* hexagonal Ba2PdAgSb2 [P-6m2]: r2SCAN+rVV10 shear modulus G 25.9 GPa, Young's modulus 66.7 GPa, Poisson's ratio 0.29, mass per unit volume 6.65 g/cm3, bulk modulus 50.0 GPa, elastic anisotropy (universal index) 0.23
* tetragonal Y2Ni4RhGe3 [P-4m2]: r2SCAN meta-GGA shear modulus G 38.5 GPa, Young's modulus 106 GPa, Poisson's ratio 0.38, mass per unit volume 7.75 g/cm3, bulk modulus 141 GPa, elastic anisotropy (universal index) 0.70
* orthorhombic SnICl [Pnma]: r2SCAN+rVV10 shear modulus G 10.8 GPa, Young's modulus 26.5 GPa, Poisson's ratio 0.23, mass per unit volume 4.93 g/cm3, bulk modulus 15.1 GPa, elastic anisotropy (universal index) 0.92
* tetragonal Mn2RuRh [P4/mmm]: r2SCAN meta-GGA shear modulus G 98.2 GPa, Young's modulus 253 GPa, Poisson's ratio 0.29, mass per unit volume 9.55 g/cm3, bulk modulus 196 GPa, elastic anisotropy (universal index) 0.80
* monoclinic CaMg3In2 [C2/m]: r2SCAN meta-GGA shear modulus G 21.7 GPa, Young's modulus 54.8 GPa, Poisson's ratio 0.27, mass per unit volume 3.77 g/cm3, bulk modulus 38.3 GPa, elastic anisotropy (universal index) 0.51
* rhombohedral CuV3(PO4)6 [R3]: r2SCAN meta-GGA shear modulus G 46.5 GPa, Young's modulus 113 GPa, Poisson's ratio 0.21, mass per unit volume 3.10 g/cm3, bulk modulus 64.9 GPa, elastic anisotropy (universal index) 0.53
* CoRh8 [I4/mmm]: r2SCAN meta-GGA shear modulus G 146 GPa, Young's modulus 371 GPa, Poisson's ratio 0.27, mass per unit volume 12.1 g/cm3, bulk modulus 267 GPa, elastic anisotropy (universal index) 0.38
* orthorhombic DyPdAl [Pnma]: r2SCAN meta-GGA shear modulus G 35.3 GPa, Young's modulus 95.2 GPa, Poisson's ratio 0.35, mass per unit volume 8.35 g/cm3, bulk modulus 105 GPa, elastic anisotropy (universal index) 0.65
* ScNiRh2B [P4/mmm]: r2SCAN meta-GGA shear modulus G 93.0 GPa, Young's modulus 242 GPa, Poisson's ratio 0.30, mass per unit volume 8.21 g/cm3, bulk modulus 203 GPa, elastic anisotropy (universal index) 0.56
* NaReO4 [I41/a]: r2SCAN meta-GGA shear modulus G 16.1 GPa, Young's modulus 41.4 GPa, Poisson's ratio 0.29, mass per unit volume 5.49 g/cm3, bulk modulus 32.3 GPa, elastic anisotropy (universal index) 0.13 [measured: density 5.39 g/cm³]
* AgCu6O8 [Fm-3m]: r2SCAN meta-GGA shear modulus G 29 GPa, Young's modulus 80 GPa
* monoclinic Ca2MgN2 [P21/c]: r2SCAN meta-GGA shear modulus G 42.0 GPa, Young's modulus 103 GPa, Poisson's ratio 0.23, mass per unit volume 2.81 g/cm3, bulk modulus 52.8 GPa, elastic anisotropy (universal index) 2.6